DFT results

r2SCAN gives Pd$_{2}$Pt$_{3}$ (space group I4/mmm) a shear modulus of 62.8 GPa, a Young's modulus of 173 GPa, a Poisson ratio of 0.37, a density of 17.5 g/cm³, a hydrostatic bulk modulus of 230 GPa and a universal anisotropy index of 0.58. r2SCAN predicts that Ba$_{3}$Pd$_{3}$Ga (space group C2/m) has a shear modulus of 12.8 GPa, a Young's modulus of 33.7 GPa, a Poisson ratio of 0.32, a density of 6.46 g/cm³, a hydrostatic bulk modulus of 29.5 GPa and a universal anisotropy index of 0.44. r2SCAN+U predicts that CrReO$_{4}$ (space group P$\bar{1}$) has a shear modulus of 127 GPa and a Young's modulus of 324 GPa. r2SCAN predicts that Li$_{2}$Mo$_{3}$Te$_{4}$ (space group P$\bar{1}$) has a shear modulus of 26 GPa and a Young's modulus of 64 GPa. r2SCAN predicts that V$_{2}$W$_{2}$Mo$_{5}$ (space group P$\bar{1}$) has a shear modulus of 118 GPa, a Young's modulus of 309 GPa, a Poisson ratio of 0.31, a density of 11.5 g/cm³, a hydrostatic bulk modulus of 267 GPa and a universal anisotropy index of 0.25. r2SCAN+rVV10 gives Sr$_{3}$La$_{3}$MgTe$_{8}$ (space group R$\bar{3}$m) a shear modulus of 21.8 GPa, a Young's modulus of 55.5 GPa, a Poisson ratio of 0.27, a density of 5.20 g/cm³, a hydrostatic bulk modulus of 40.7 GPa and a universal anisotropy index of 1.7. r2SCAN+rVV10 gives CsYbS$_{2}$ (space group R$\bar{3}$m) a shear modulus of 26.8 GPa, a Young's modulus of 67.2 GPa, a Poisson ratio of 0.25, a density of 5.50 g/cm³, a hydrostatic bulk modulus of 45.2 GPa and a universal anisotropy index of 0.69. r2SCAN predicts that Ti$_{3}$VFe$_{4}$ (space group P4/mmm) has a shear modulus of 74.2 GPa, a Young's modulus of 181 GPa, a Poisson ratio of 0.22, a density of 6.52 g/cm³, a hydrostatic bulk modulus of 109 GPa and a universal anisotropy index of 0.06.